First-principles data

Formula  Space group  Case  Theory  Remark  Result
BrF2  P1  -  r²SCAN+rVV10  -  energy above the convex hull 65 meV atom⁻¹; energy of cohesion 1.87 eV/atom; mass per unit volume 3.41 g/cc
Zn4Te3Se  P-43m  Co on Zn's site  r²SCAN+rVV10 with HSE06 band edges  -  luminescence band width at 300 K for capture of a hole by the defect with charge -1 0.21 eV
HfAl7  Fm-3m  -  PBEsol  -  Poisson's ratio (Voigt–Reuss–Hill average) 0.303; polycrystalline longitudinal elastic wave velocity vl 5.744 km s⁻¹; S-wave velocity of the polycrystalline material 3.054 km s⁻¹; Debye characteristic temperature from elastic data 397.4 K
barium lanthanum gold sulfide BaLaAuS3  Cmcm  -  r²SCAN+rVV10  -  magnetic moment per atom 0.00 Bohr magnetons per atom
C11H8Fe2O7Te2  P-1  -  r²SCAN+rVV10  -  average Bader volume of Fe 10.4 Å³; average Bader volume of H 6.3 Å³; average Bader volume of C 9.4 Å³; average Bader volume of O 19.0 Å³; average Bader volume of Te 33.9 Å³
Zr-Ta compound ZrTa2  Fd-3m  Zr_Ta (q = 0), in the zirconium-rich limit, using a cell of 24 atoms  PBEsol  -  defect formation energy 0.63 eV
cadmium zinc oxide CdZnO2  P2  In_Cd (site 2 of 2), 1-in-6 replacement  r2SCAN  -  calculated largest gap near EF 0.244 eV; calculated HOMO-LUMO energy gap ΔEHL 0.000 eV
rubidium tin chloride Rb2SnCl4  C2/m  -  WC  -  mean atomic volume 31.4 Å^3/atom
La3SiO2N3  Fmm2  -  r2SCAN  -  n (E ∥ a) 2.535; refractive index nb (E ∥ b) 2.502; refractive index for polarisation parallel to the c-axis 2.509
Sr2Fe2OSe2F2  I4/mmm  V_Fe (q = 0), supercell of 36 atoms  PBEsol  -  mean density of states in a window of roughly ±0.4 eV centred on EF 0.465 states/eV per atom; spin polarization around the Fermi energy -28.51 %; net spin magnetic moment per cell 26.44 μ_B; largest single-site spin moment (m_max) 3.235 μ_B
Ca-Y-Pd-Ga compound CaYPd2Ga2  P-3m1  -  r2SCAN  -  resistivity–mean free path product along the worst axis 17.4 ×10⁻¹⁶ Ω m²
Sc-Zr-Cu compound ScZrCu  C2/m  -  r2SCAN  -  average Bader volume of Sc 13.8 Å³; average Bader volume of Zr 22.5 Å³; average Bader volume of Cu 21.8 Å³
Mo-Rh-Cu compound MoRh2Cu  Pmmn  -  r2SCAN  -  intraband plasma frequency 4.29 eV; rms Fermi velocity ⟨v_F²⟩^(1/2) 4.61 ×10⁵ m/s; ρ·λ 13.0 ×10⁻¹⁶ Ω m²; lowest Drude plasma frequency 3.21 eV; maximum Drude plasma frequency 4.83 eV; ρ0λ along the best axis 10.2 ×10⁻¹⁶ Ω m²
TiN(001) on KCl(110) (rock salt structure)  -  -  r²SCAN+rVV10  -  interfacial separation 2.84 Å
K2CdGeSe3S  Cmc2_1  -  PET-OMat-S (machine-learned potential)  -  bulk modulus B0 20 GPa
BaRh3Sn2  P6/mmm  -  r2SCAN  -  11 component of the elastic stiffness tensor in Voigt notation 170 GPa; 12 component of the elastic stiffness tensor in Voigt notation 51.4 GPa; 13 component of the elastic stiffness tensor in Voigt notation 94.6 GPa; 33 component of the elastic stiffness tensor in Voigt notation 244 GPa; 44 component of the elastic stiffness tensor in Voigt notation 68.0 GPa
Sr2ZnSi3  Imm2  -  r2SCAN  -  magnetic moment per atom 0.00 Bohr magnetons per atom
bismuth indium sulfide BiInS  C2/m  -  r²SCAN + SOC  The undoped crystal's own electrons and holes change the coefficient by 10 μV/K or more up to 10¹⁹ per cm³ at 600 K and up to 10¹⁹ at 900 K, and the second set's often at heavier doping and lower temperature too. Those values hang on the gap, and on giving electrons and holes the same relaxation time. r2SCAN usually makes a gap too narrow. HSE06 gives these bands a gap of 0.41 eV  Seebeck coefficient at zero doping and T = 300 K -62 μV/K; Seebeck coefficient at zero doping and T = 600 K -27 μV/K; Seebeck coefficient at zero doping and T = 900 K -16 μV/K
barium uranium niobium oxide Ba2UNbO6  C2/m  -  r²SCAN+U  -  minimum Nb–O interatomic distance 2.05 Å; minimum U–O interatomic distance 2.24 Å; minimum Ba–O interatomic distance 2.82 Å
manganese tantalum sulfide Mn2TaS6  C2/m  -  r²SCAN+rVV10  -  maximum phonon frequency 398 cm-1; centroid of the phonon DOS 229 cm-1; TD derived from the average phonon frequency 439 K; largest phonon band gap 12 cm-1; vibrational zero-point energy 42.5 meV atom⁻¹; specific isochoric heat capacity cv at T = 298 K 0.414 J/(g K)
titanium palladium arsenide Ti3Pd4As4  Pm  -  r2SCAN  -  46 component of the elastic stiffness tensor in Voigt notation -0.2 GPa
LiMnAs  P4/nmm  -  r2SCAN  -  Mn 3d electron count per atom (filled states) 5.5; centre of gravity of the occupied Mn 3d states with respect to the top of the valence band -3.08 eV; As 4s electron count per atom (filled states) 1.7; centre of gravity of the occupied As 4s states with respect to the top of the valence band -10.89 eV; As 4p electron count per atom (filled states) 4.6; centre of gravity of the occupied As 4p states with respect to the top of the valence band -2.71 eV
Ba2MnO3  C2/c  Ba and Mn on each other's sites, charge: 0  r²SCAN+U  -  close anti-site pair energy 3.08 eV
magnesium chromium titanium sulfide Mg2Cr3TiS8  R-3m  -  r2SCAN  -  hole effective mass mh* in the (001) plane 2.7 m_0; mh* along c 1.4 m_0
Ba2Mn2O5  Ama2  -  HSE06  -  calculated minimum direct band gap 3.13 eV; calculated band gap including spin-orbit coupling 3.13 eV
BaSbAs  Amm2  -  r²SCAN+rVV10  -  N(EF) with SOC 0.28 per eV per atom
barium gallium niobium oxide BaGaNbO5  C2/c  electrons as charge carriers  HSE06 + SOC  -  S at carrier concentration 1e+18 cm⁻³ and T = 300 K -558 μV/K; S at carrier concentration 1e+19 cm⁻³ and T = 300 K -363 μV/K; S at carrier concentration 1e+20 cm⁻³ and T = 300 K -196 μV/K; S at carrier concentration 1e+21 cm⁻³ and T = 300 K -79 μV/K
Na-Ca-Tl-Sn compound NaCaTlSn  F-43m  -  r²SCAN shifted to the HSE06 gap  The value of refractive_index_at_long_wavelengths lies beyond what a crystal can have, so it's doubtful  direct absorption coefficient at 589 nm 94 per μm; ideal solar cell efficiency η (thickness L = 0.5 μm, direct absorption) 7.4 %
Mg3NpN4  I4/mmm  -  r2SCAN  -  average Bader volume of Mg 4.9 Å³; average Bader volume of Np 14.3 Å³; average Bader volume of N 15.2 Å³
LaTiO2N (LTON)  I2_12_12_1  -  r²SCAN + SOC  -  Seebeck coefficient along a at zero doping and T = 900 K -271 μV/K; Sb (undoped, 900 K) 125 μV/K; intrinsic Seebeck coefficient along the c axis at 900 K -1128 μV/K
Sc-Rh-Pd-Al compound Sc2RhPdAl4  Amm2  -  r2SCAN  -  average Bader volume of Sc 11.7 Å³; average Bader volume of Rh 32.9 Å³; average Bader volume of Pd 31.1 Å³; average Bader volume of Al 12.4 Å³
CaLa2As2  P4/mbm  -  r²SCAN+rVV10  -  average Bader volume of Ca 16.1 Å³; average Bader volume of La 25.1 Å³; average Bader volume of As 33.1 Å³